{"formula": "MgSn2Cl6", "sg": "R-3", "xc": "r2SCAN+rVV10", "unit cell volume (hexagonal axes, 27 atoms) [Å³]": 716.3}
{"formula": "Rb3BAs2", "sg": "C2/c", "xc": "DFT-HSE06", "unit cell volume [Å³]": 847.7, "number of atoms in the cell": 24, "volume per atom [Å³]": 35.32}
{"formula": "PbSbO2I", "sg": "I4mm", "xc": "rev-vdW-DF2", "unit cell volume (10 atoms) [Å³]": 215.2}
{"formula": "Li2MgMn3O8", "sg": "R-3m", "xc": "DFT-PBE", "unit cell volume (hexagonal axes) [Å³]": 423.1, "number of formula units Z": 3}
{"formula": "Mg5Y", "sg": "R32", "xc": "DFT-PBEsol", "unit cell volume (hexagonal axes, Z = 3) [Å³]": 440.3}
{"formula": "Y6AsTe3S2", "sg": "C2/m", "xc": "r2SCAN+rVV10", "unit cell volume (24 atoms) [Å³]": 609.6}
{"formula": "Zr5IrZn4", "sg": "P4/mmm", "xc": "DFT-r2SCAN", "unit cell volume (Z = 1) [Å³]": 182.4}
{"formula": "Ga3Mo4Se10S", "sg": "P3", "xc": "r2SCAN+rVV10", "unit cell volume [Å³]": 799.9, "number of atoms in the cell": 36}